Computed values

N2 Sr1 Zn2 (P-3m1, No. 164) was studied in SevenNet-0 (machine-learned potential), where its unit cell volume equals 69.17 Å³ and its number of atoms in the cell equals 5. Within LDA, C37 W35 (Cm, No. 8) is found to have a unit cell volume (144 atoms) of 1457 Å³. alpha-CsSnI3 (Pm-3m, No. 221) was studied in BLYP, where its unit cell volume equals 272.3 Å³ and its number of atoms in the cell equals 5. NiSe2O5 (C2/c) was studied in r2SCAN+U, where its unit cell volume (Z = 4) equals 419.2 Å³ and its volume per atom equals 13.10 Å³. Within PBE, SrNi2P3 (P21/c) is found to have a unit cell volume (Z = 4) of 457.0 Å³. Cu1 Fr1 S1 (Cmcm, No. 63) was studied in PBEsol, where its unit cell volume equals 404.5 Å³, its number of formula units Z equals 4 and its volume per atom equals 33.71 Å³. Ag1 Cl5 Tc1 (P-1, No. 2) was studied in r2SCAN+rVV10, where its unit cell volume (14 atoms) equals 359.0 Å³. Within r²SCAN, P3 Rh1 Si3 (P2_1, No. 4) is found to have a unit cell volume (Z = 4) of 464.5 Å³. rock-salt AgI was studied in PW91, where its unit cell volume (8 atoms) equals 232.0 Å³. ZrCuGaAl (Pmmm) was studied in LDA, where its unit cell volume equals 61.32 Å³ and its number of atoms in the cell equals 4. Within r²SCAN, Al1 Fe3 Pt4 (Pmmm, No. 47) is found to have a unit cell volume of 112.2 Å³ and a number of atoms in the cell of 8. Within r²SCAN, F1 N1 Zn2 (I4_1/amd, No. 141) is found to have a unit cell volume of 176.3 Å³, a number of formula units Z of 4 and a volume per atom of 11.02 Å³. Hg1 Te2 Zn1 (P3m1, No. 156) was studied in PBEsol, where its unit cell volume equals 128.1 Å³, its number of formula units Z equals 1 and its volume per atom equals 32.02 Å³. Within PET-OMAD-S (machine-learned potential), ordered Mg0.25Zn0.75O (Cm, No. 8) is found to have a unit cell volume of 189.4 Å³ and a number of atoms in the cell of 16. Within vdW-DF3-opt2, C18H10S2 (P2_1/c, No. 14) is found to have a unit cell volume (Z = 2) of 601.3 Å³ and a volume per atom of 10.02 Å³. Al4 Fe2 Mn1 (R-3m, No. 166) was studied in PBEsol (remark: doubtful), where its unit cell volume (hexagonal axes, 21 atoms) equals 276.5 Å³ and its volume per atom equals 13.17 Å³. Within r²SCAN, O3 W1 (P31m, No. 157) is found to have a unit cell volume of 181.7 Å³ and a number of atoms in the cell of 12. Within r²SCAN, Ba3SrCa2F6 (C2/m) is found to have a unit cell volume (Z = 2) of 647.5 Å³. Within r²SCAN, Br24 Cl12 Cs12 Ga1 Pb11 (P1, No. 1) is found to have a unit cell volume (60 atoms) of 2240 Å³. Within PBE+U, F2 Ni1 O2 Tl1 (P2_1/m, No. 11) is found to have a unit cell volume of 147.7 Å³ and a number of atoms in the cell of 12. ordered InP0.25As0.75 (Pmm2, No. 25) was studied in LDA, where its unit cell volume equals 212.3 Å³, its number of atoms in the cell equals 8 and its volume per atom equals 26.54 Å³. Within MS-PBEl, YAgGe (P63mc) is found to have a unit cell volume of 126.1 Å³ and a number of atoms in the cell of 6. Within r²SCAN, LaPt4NiGa2 (R-3m) is found to have a unit cell volume (hexagonal axes, Z = 3) of 415.2 Å³. Ni (Fd-3m) was studied in PBE, where its unit cell volume (24 atoms) equals 275.4 Å³.